At the DFT-r2SCAN level, orthorhombic Ag3CuCa4 (Pmm2, No. 25) shows an average Bader charge of Ca of 1.34 e, an average Bader charge of Cu of -1.23 e and an average Bader charge of Ag of -1.38 e.
At the r2SCAN+rVV10 level, triclinic C18H15FN2O2 (P-1, No. 2) shows an average Bader charge of C of 0.19 e, an average Bader charge of H of 0.07 e, an average Bader charge of O of -1.19 e, an average Bader charge of N of -0.75 e and an average Bader charge of F of -0.70 e.
According to r2SCAN+rVV10, monoclinic Bi3Au2Sr (C2/m, No. 12) has an average Bader charge of Sr of 1.39 e, an average Bader charge of Au of -0.85 e and an average Bader charge of Bi of 0.10 e.
At the DFT-r2SCAN level, orthorhombic Zr2CaN3 (Immm, No. 71) shows an average Bader charge of Ca of 1.46 e, an average Bader charge of Zr of 2.08 e and an average Bader charge of N of -1.88 e.
At the DFT-r2SCAN level, orthorhombic ZnAg2MgBa (Imm2, No. 44) shows an average Bader charge of Ba of 1.21 e, an average Bader charge of Mg of 1.33 e, an average Bader charge of Ag of -0.90 e and an average Bader charge of Zn of -0.74 e.
At the DFT-r2SCAN level, orthorhombic ZnPtMn (Imm2, No. 44) shows an average Bader charge of Mn of 0.82 e, an average Bader charge of Pt of -1.10 e and an average Bader charge of Zn of 0.28 e.
At the r2SCAN+rVV10 level, monoclinic UCu2Li2Te4 (C2/m, No. 12) shows an average Bader charge of Li of 0.90 e, an average Bader charge of Cu of 0.08 e, an average Bader charge of U of 1.69 e and an average Bader charge of Te of -0.91 e.
According to DFT-r2SCAN, cubic InFeV6 (Pm-3, No. 200) has an average Bader charge of V of 0.39 e, an average Bader charge of Fe of -1.20 e and an average Bader charge of In of -1.13 e.
According to DFT-r2SCAN, orthorhombic GaPt5Sc2 (Pbam, No. 55) has an average Bader charge of Sc of 1.71 e, an average Bader charge of Pt of -0.81 e and an average Bader charge of Ga of 0.63 e.
At the DFT-r2SCAN level, Zr3NiIr2Ga3 (P-62m) shows an average Bader charge of Zr of 1.68 e, an average Bader charge of Ni of -0.87 e, an average Bader charge of Ir of -1.91 e and an average Bader charge of Ga of -0.12 e.
According to DFT-r2SCAN, monoclinic Zn5Ir2 (C2/c, No. 15) has an average Bader charge of Ir of -0.98 e and an average Bader charge of Zn of 0.39 e.
According to DFT-r2SCAN, triclinic In2Au5Ge (P1, No. 1) has an average Bader charge of Au of -0.41 e, an average Bader charge of In of 0.80 e and an average Bader charge of Ge of 0.47 e.